Formula & Symmetry & Functional & Result \\
\hline
Rb4RhO4 & C2/m & MACE-MPA-0 (machine-learned potential) & unit-cell volume 402.8 Å³; number of atoms in the cell 18 \\
tetragonal Ho₄Mn₃Sb₂Bi₆ & P4̄m2, tetragonal & PBE & unit-cell volume (15 atoms) 396.9 Å³ \\
monoclinic Cd₂Ge₂AsP₃ & C2, monoclinic & HSE06 & unit-cell volume 370.6 Å³; number of formula units Z 2 \\
cubic LiCu₂Al & Fm3̄m, cubic & PBEsol & unit-cell volume 194.9 Å³; number of atoms in the cell 16; volume per atom 12.18 Å³ \\
rhombohedral ZrSn₂S₆ & R3̄, rhombohedral & vdW-DF & unit-cell volume (hexagonal axes, 27 atoms) 698.8 Å³ \\
orthorhombic InGe₂Te₃ & Immm, orthorhombic & r2SCAN+rVV10 & unit-cell volume (Z = 2) 328.8 Å³; volume per atom 27.40 Å³ \\
monoclinic AlBiO₂ & C2/m, monoclinic & PBEsol & unit-cell volume (8 atoms) 109.0 Å³ \\
orthorhombic ZrTiMn₂Co₂ & Imm2, orthorhombic & MACE-MPA-0 (machine-learned potential) & unit-cell volume (12 atoms) 161.4 Å³; volume per atom 13.45 Å³ \\
Ga2Al3InN6 & P1 & PBEsol & unit-cell volume (Z = 1) 138.1 Å³; volume per atom 11.51 Å³ \\
tetragonal BaAg₂AlSe₄ & I4̄2m, tetragonal & HISS & unit-cell volume 415.4 Å³; number of formula units Z 2 \\
InGaO3 & R-3 & LDA & unit-cell volume (hexagonal axes, 30 atoms) 326.8 Å³ \\
LaMgPtGe2 & I-4m2 & HSE06 & unit-cell volume (Z = 2) 199.3 Å³ \\
HfZrO4 & P-4m2 & PBE & unit-cell volume (6 atoms) 68.32 Å³ \\
monoclinic BiSbF₆ & Pm, monoclinic & r2SCAN & unit-cell volume (8 atoms) 123.2 Å³ \\
rhombohedral In₄C₃ & R3̄m, rhombohedral & r2SCAN & unit-cell volume (hexagonal axes, 21 atoms) 357.1 Å³; volume per atom 17.00 Å³ \\
tetragonal BaNiPdP₄ & I4̄m2, tetragonal & HSE06 & unit-cell volume 259.6 Å³; number of atoms in the cell 14 \\
rhombohedral NdPaO₄ & R3̄m, rhombohedral & r2SCANh & unit-cell volume (hexagonal axes) 246.2 Å³; number of formula units Z 3 \\
HfMo5 & Cmmm & HSE06 & unit-cell volume (12 atoms) 193.8 Å³ \\
monoclinic YLuSi₂O₇ & C2, monoclinic & SevenNet-0 (machine-learned potential) & unit-cell volume 287.1 Å³; number of atoms in the cell 22 \\
HfVO4 & I-4m2 & r2SCAN & unit-cell volume (12 atoms) 147.5 Å³ \\
monoclinic MgB₁₆N₁₆ & P2/m, monoclinic & r2SCAN & unit-cell volume (Z = 2) 685.7 Å³ \\
tetragonal NbCo₂Pt & P4/mmm, tetragonal & r2SCAN+rVV10 & unit-cell volume (4 atoms) 52.20 Å³; volume per atom 13.05 Å³ \\
tetragonal Zr₄CoGa & P4/mcc, tetragonal & r2SCAN & unit-cell volume (12 atoms) 233.6 Å³; volume per atom 19.47 Å³ \\
Ta2Nb3N5 & P-6m2 & r2SCAN & unit-cell volume 108.3 Å³; number of formula units Z 1 \\
CaPtO3 & Cmcm & PBE+D3 & unit-cell volume 229.6 Å³; number of atoms in the cell 20; volume per atom 11.48 Å³ \\
monoclinic In₄P₂AsSb & Cm, monoclinic & GFN1-xTB (tight binding) & unit-cell volume 457.0 Å³; number of formula units Z 2 \\
Ruddlesden-Popper distrontium titanate & - & HSE06 & unit-cell volume 189.7 Å³; number of atoms in the cell 14 \\
trigonal Pb₃In₂Zn₂P₄ & P3̄m1, trigonal & r2SCAN & unit-cell volume (Z = 1) 254.4 Å³ \\
cubic Co₂LiSn & Fm3̄m, cubic & PET-OMat-S (machine-learned potential) & unit-cell volume (16 atoms) 210.4 Å³; volume per atom 13.15 Å³ \\
alpha-beryllium dibromide & - & r2SCAN & unit-cell volume 344.5 Å³; number of atoms in the cell 12 \\
PbCdHgSn2S5 & I4mm & PET-OMAD-S (machine-learned potential) & unit-cell volume (20 atoms) 452.5 Å³; volume per atom 22.62 Å³ \\
β-iron monoboride & - & PET-OMat-S (machine-learned potential) & unit-cell volume 63.75 Å³; number of atoms in the cell 8; volume per atom 7.969 Å³ \\